Calculated properties

* silver nickel indium fluoride (AgNiInF6) (P-31c): r2SCAN+U (remark: without LO-TO splitting) top zone-centre optical mode 477 cm⁻¹
* C10H20O6 (P2_1): r2SCAN+rVV10 density-of-states mass of conduction electrons 2.3 m_0, conduction band effective density of states N_c at room temperature 8.8e+19 cm^-3, ΔE to next CB 0.40 eV, hole eff. mass 5.4 m_0, effective hole mass for density of states calculations 11 m_0, effective density of states for holes at room temperature 9.1e+20 cm^-3
* L10 VIr (P4/mmm): r²SCAN (remark: without LO-TO splitting) top zone-centre optical mode 244 cm⁻¹
* Mn2NbSn (Fm-3m), j: 0.84, double counting: fixed, bands: r2scan, kelvin: 600: r2SCAN+DMFT at 600 K with J = 0.84 eV and a fixed double counting share of the density of states projected onto magnetic ions at the poorer gap edge in dynamical mean-field theory (0 if there is no gap or a wide band sets it) 0.00 %
* rubidium samarium holmium selenide (Rb2SmHoSe4) (P2/m): r2SCAN+rVV10 (remark: 4f levels left out) energy above the convex hull 3 meV per atom, mass per unit volume 5.46 g cm⁻³
* Rb2TcCl6 (Fm-3m): r2SCAN+SOC orbital moment per Cl atom (M ∥ c) 0.003 Bohr magnetons, Cl orbital magnetic moment (spin quantization axis along a) 0.003 Bohr magnetons
* strontium americium oxide (Sr2AmO4) (Pbam): r²SCAN computed minimum direct band gap 0.90 eV, computed band gap including spin-orbit coupling 0.71 eV
* Co-Pt-Ni compound Co2PtNi2 (C2/m): optB88-vdW density of states within about 0.2 eV of the Fermi energy 1.159 states/eV per atom, spin polarization near the Fermi level -70.45 %, maximum spin magnetic moment on a single atom 1.653 Bohr magnetons
* CaPu2Br6 (C2/m): r2SCAN+rVV10 average volume per atom 32 Å³/atom
* Cr(C3H6O)2(SCN)2 (P-1): r2SCAN+rVV10 C11 33.9 GPa, C12 5.1 GPa, C13 5.9 GPa, C22 21.2 GPa, C23 12.7 GPa, C33 20.5 GPa
* cubic lanthanum oxide, S substituting for O, under the most favorable growth conditions for the defect: r2SCAN with HSE06 band edges (remark: further charges may be stable) defect formation energy at the valence band maximum (q = +4) -3.87 eV, defect formation energy at the valence band maximum (q = +3) -1.93 eV, defect formation energy at the valence band maximum (q = +2) -1.50 eV, defect formation energy at the valence band maximum (q = +1) 0.60 eV, defect formation energy at the valence band maximum (q = 0) 1.90 eV, defect formation energy at the valence band maximum (q = -1) 6.35 eV
* yttrium palladium germanide (Y6PdGe2) (P-62m): r²SCAN principal component of the electric field gradient at the palladium site 11.2 ×10²¹ V/m², (V_xx − V_yy)/V_zz at the Pd site 0.00, Pd quadrupolar coupling magnitude 178 MHz, highest Pd NQR frequency 53.5 MHz, principal component of the electric field gradient at the germanium site 2.48 ×10²¹ V/m², (V_xx − V_yy)/V_zz at the Ge site 0.00
* calcium magnesium nitride (CaMg2N2) (P-3m1): HSE06, on the structure from r2SCAN high-frequency dielectric constant (HSE06) 4.94
* cesium magnesium fluoride (Cs7Mg6F19) (C2/m): r²SCAN formation enthalpy -3.5 eV/atom
* Mn-Rh-Al compound MnRh6Al5 (Cmmm): r²SCAN magnetic moment 0.4 μB/atom
* magnesium pyrovanadate (Mg2V2O7) (C2/m), (110) slab: r²SCAN γ_surf 0.7 J/m²
* As2In6N3P (P31m), 2 GPa: PET-MAD-S 1.6 (machine-learned potential) lowest zone-center optical phonon frequency (negative if imaginary) 63.61 cm⁻¹
* Al2S3SeZn (Cm): LDA+U average volume per atom 20 Å³/atom
* PbSnTe2 (P4/mmm), -1.5% biaxial strain in the (001) plane: N12-SX computed minimum direct band gap 0.287 eV
* Mo-Rh-Ir compound Mo4Rh2Ir3 (C2/m): r²SCAN formation enthalpy -0.2 eV/atom
* ordered W0.25Mo0.75S1.75Te0.25 (Pm), neutral native Te interstitial, 24-atom cell, chemical potentials of the pure elements: DFT-LDA (remark: doubtful: it includes the strain energy of another functional's geometry) defect formation energy 2.4 eV
* strontium lead telluride (SrPb5Te6) (C2/m): optB88-vdW computed minimum direct band gap 1.125 eV
* BaSm2O4 (Pnma), at 300 K: r²SCAN κ-weighted median phonon group velocity for transport along the least conductive direction 1.9 km s⁻¹, median lifetime of heat-carrying phonons along the direction of lowest thermal conductivity 18 ps
* ordered Sc0.5In0.25Al0.25N (C2/m): GGA-PBEsol lowest zone-center optical phonon frequency (negative if imaginary) 149.1 cm⁻¹, ε_∞ (isotropic average) 8.403, long-wavelength refractive index n_∞ averaged over polarisation directions 2.899
* strontium gallium oxide (Sr2Ga2O5) (Pbca), T = 300 K: r²SCAN lattice thermal conductivity along the a axis 2.3 W/(m K), lattice contribution to the b-axis thermal conductivity 1.9 W/(m K), c-axis lattice thermal conductivity 3.2 W/(m K)
* ordered ZrSe0.5S1.5 (Pmn2_1), hole-type charge carriers: HSE06+SOC Seebeck coefficient at 900 K and a carrier concentration of 1e+18 cm⁻³ 680 μV K⁻¹, Seebeck coefficient at 900 K and a carrier concentration of 1e+19 cm⁻³ 484 μV K⁻¹, Seebeck coefficient at 900 K and a carrier concentration of 1e+20 cm⁻³ 291 μV K⁻¹, Seebeck coefficient at 900 K and a carrier concentration of 1e+21 cm⁻³ 120 μV K⁻¹
* tantalum cobalt silicide (Ta4CoSi) (P4/mcc): r²SCAN mean ε2 over 800–2500 nm (interband only, no Drude term) 39
* Ba-Ir-Zn-Sn compound Ba2Ir3ZnSn4 (P-4m2): r²SCAN imaginary dielectric function ε_2 (interband only) at 3 eV 7.3, imaginary dielectric function ε_2 (interband only) at 5 eV 6.7
* sodium vanadium chloride (Na5V3Cl12) (P-62m): r2SCAN+U average volume per atom 22 Å³/atom
* Ni3(SeO3)3·H2O (P-1): r2SCAN+U formation enthalpy -1.1 eV/atom
* Ba-Mg-Pd-Ga compound BaMg2PdGa (P4/mmm): r²SCAN 4p-projected electron count per Ga site in the occupied bands 2.9, Ga 4p-band center vs. E_F (occupied states) -2.07 eV
* CsO7P2Ti (P2_1/c): r2SCAN+U m*_h,b 7.6 m_0